Simulation summary

Formula  Space group  Case  Method  Remark  Formation energy [eV/atom]
Ge1 Mg1 S2  R-3m  -  DFT (r2SCAN)  -  -0.85
Br8 Ca2 Np1 Rb1  P2/m  -  r²SCAN+U  -  -2.10
Cu3 V1  Fm-3m  -  DFT-LDA  -  0.15
Ag1 Au1 Cu1 Sn2  P3m1  -  RPA@r²SCAN  doubtful: it includes the strain energy of another functional's geometry  0.10
O4 Sn1 Zn2  I-42d  -  DFT (r2SCAN)  -  -1.59
Al1 As2 Li1  Pca2_1  -  r²SCANh  -  -0.54
V3Mo3Ge2Si  P-62m  -  SevenNet-0 (machine-learned potential)  -  -0.34
Ag1 Bi1 Ca2 Se4  P2/m  -  SCAN  -  -1.17
Br8 Mg1 Sr3  C222  -  r²SCAN+rVV10  -  -2.16
S5 Sb2 Si1  Cc  -  r²SCAN+rVV10  -  -0.38
Fe1 Pt1 Si1  Pnma  -  DFT (r2SCAN)  -  -0.42
CrxMn1−xSi (x = 0.5)  P2_13  randomly mixed alloy  DFT (r2SCAN)  -  -0.25
Hg3 S1 Te2  Cmc2_1  -  r²SCAN+D3(BJ)  doubtful: it includes the strain energy of another functional's geometry  -0.19
Zr2Pt2InBi  I-42d  -  DFT (r2SCAN)  -  -0.97
Ag3 Cu2 In1  P-6m2  -  hybrid DFT (HSE06)  doubtful: it includes the strain energy of another functional's geometry  0.10
Br4 Mn1 Zn1  R-3m  -  r²SCAN+U+rVV10  -  -1.11
AgFe2SnC2O4F12  C2/m  -  r²SCAN+rVV10  -  -2.10
Ti4Pd  I4/mmm  -  PET-MAD-S 1.6 (machine-learned potential)  -  -0.25
cubic CaHfF6  -  -  DFT (r2SCAN)  -  -4.14
Ag1 Au1 Cu3 In1  P3m1  -  WC  doubtful: it includes the strain energy of another functional's geometry  -0.02
Al2 Ce1 Si2  P-3m1  -  DFT (r2SCAN)  -  -0.42
F6 Fe1 Li1 Rb2  Fm-3m  -  r²SCAN+U  -  -2.98
NaLaScTaO6  Pc  -  DFT-LDA  -  -3.42
BaSrPb2S4  P2/m  -  DFT (PBEsol)  -  -1.34
SiAsTe3  R-3  -  hybrid DFT (HSE06)  -  -0.06
Lu5 Si3  P6_3/mcm  -  r²SCAN+D3  -  -0.79
Ce1 Cu2 Pb2  I4/mmm  -  hybrid DFT (HSE06)  doubtful: the cells may be in different spin or electronic states, so their differences needn't come from the stated change  -0.43
Ca1 Sn2 Sr1 Zn2  P3m1  -  hybrid DFT (HSE06)  doubtful: it relaxed to a cell whose proportions differ from the given one's by over 8%  -0.55
Au5Al2  C2/c  -  DFT (r2SCAN)  -  -0.27
Bi3Cu(PO4)3Cl  P21/m  -  hybrid DFT (HSE06)  -  -1.81
Pd3 Ti2  C2/m  -  SOGGA  -  -0.59
Mg1 Pd2 Zn1  Fm-3m  -  RPA@r²SCAN  -  -0.69